* Zr-Rh-Ga compound Zr6RhGa2 [P-62m]: DFT-r2SCAN formation energy relative to the convex hull 12 meV per atom, E_coh 5.57 eV/atom, electronic DOS g(EF) 1.12 per eV per atom, Sommerfeld parameter γ from the bare DOS at EF 23.76 mJ/(mol K²), density 7.16 g cm⁻³
* Y2Al2GeSi [Amm2]: DFT-r2SCAN formation energy relative to the convex hull 0.0 meV per atom, E_coh 4.69 eV/atom, electronic DOS g(EF) 0.27 per eV per atom, Sommerfeld parameter γ from the bare DOS at EF 3.84 mJ/(mol K²), density 4.62 g cm⁻³
* Pt2NiAl [Fm-3m]: DFT-r2SCAN formation energy relative to the convex hull 84 meV per atom, E_coh 5.53 eV/atom, electronic DOS g(EF) 0.73 per eV per atom, Sommerfeld parameter γ from the bare DOS at EF 6.88 mJ/(mol K²), density 14.55 g cm⁻³, E_form (SOC) -0.604 eV/atom
* Mo-Rh-Sn compound MoRh6Sn [P4/mmm]: DFT-r2SCAN formation energy relative to the convex hull 0.0 meV per atom, E_coh 5.50 eV/atom, electronic DOS g(EF) 0.54 per eV per atom, Sommerfeld parameter γ from the bare DOS at EF 10.24 mJ/(mol K²), density 11.87 g cm⁻³, E_form (SOC) -0.300 eV/atom